Simulation summary

orthorhombic BaNp$_2$F$_{11}$ (Ibam) was studied in DFT (r2SCAN), where its DOS at E$_F$ with SOC equals 0.76 per eV per atom.
Cu$_2$MnAl Heusler alloy was studied in HSE06+D3, where its magnetization M equals 1.0 Bohr magnetons per atom. In the lab, it shows a saturation moment per atom of 1 μB (Heusler).
hexagonal Cs$_3$Pt$_3$In$_5$ (P$\bar{6}$m2) was studied in DFT (r2SCAN), where its crystal density equals 5.25 g/cm3, its cohesive energy equals 3.25 eV/atom and its electronic density of states at the Fermi level N(E$_F$) equals 0.251 per eV per atom.
tetragonal Ni$_2$IrSn (P4/mmm) was studied in DFT (r2SCAN), where its Ni 3d partial density of states at the Fermi level per eV per Ni atom equals 0.57, its Ir 5d partial density of states at the Fermi level per eV per Ir atom equals 0.71, its Sn 5s partial density of states at the Fermi level per eV per Sn atom equals 0.13 and its Sn 5p partial density of states at the Fermi level per eV per Sn atom equals 0.13.
Dilute-limit Ga incorporation in orthorhombic LaRh$_3$Si$_2$ (Imma) was studied in DFT (r2SCAN) (remark: it replaces Si; with a chemical potential of -2.19 eV for the replaced atom), where its impurity solution energy relative to its pure element equals -1.58 eV.
Within DFT (PBEsol), monoclinic PbP$_2$O$_6$ (C2/m) is found to have a P-site bond length averaged over the 5 nearest neighbours of 1.713 Å.
monoclinic SrPtAg (P2$_1$/c) was studied in DFT (r2SCAN), where its cell volume per atom equals 24 A^3/atom.
Electrons in Ge2TeS2 (Cc) was studied in r2SCAN + SOC, where its (PF/τ)_max (300 K) equals 12 ×10¹⁰ W/(m K² s), its (PF/τ)_max (600 K) equals 27 ×10¹⁰ W/(m K² s) and its (PF/τ)_max (900 K) equals 37 ×10¹⁰ W/(m K² s).